First-principles data

[r²SCAN] La2Pd2Ga (P4/mbm): volume of the conventional unit cell (Z = 2) = 237.2 Å³
[r²SCAN] tetragonal H₂PdRb (P4/mmm, no. 123): cell volume (4 atoms) = 61.64 Å³
[HSE06] tetragonal Ba₄C₂CuLiO₁₀ (I4̄2m, no. 121): unit-cell volume (36 atoms) = 508.0 Å³, volume per atom = 14.11 Å³
[SevenNet-0 (machine-learned potential)] A-type yttrium oxide: cell volume V (5 atoms) = 69.57 Å³, volume per atom = 13.91 Å³
[mBEEF] D022 Pd₃Ta: volume of the conventional unit cell (8 atoms) = 119.0 Å³
[r²SCAN] trigonal AlH₆MgNa (P321, no. 150): volume of the conventional unit cell = 271.1 Å³, number of formula units Z = 3
[r2SCAN+rVV10] trigonal B₁₁O₁₀S₇Si₂ (P3, no. 143): volume of the conventional unit cell = 789.6 Å³, number of atoms in the cell = 60
[PET-OMat-S (machine-learned potential)] V6GaSb (Pm-3): unit-cell volume = 115.6 Å³, number of formula units Z = 1
[MACE-MPA-0 (machine-learned potential)] LuSb2O4Cl (P4/mmm): volume of the unit cell = 121.8 Å³, number of formula units Z = 1, volume per atom = 15.23 Å³
[PBE] Cs3AgS (Pm-3m): unit cell volume (5 atoms) = 304.4 Å³
[optB88-vdW] Cr3Si-type SiTa₃: unit-cell volume (Z = 2) = 134.4 Å³
[r²SCAN] Ag2Se (P212121): unit cell volume = 241.3 Å³, number of formula units Z = 4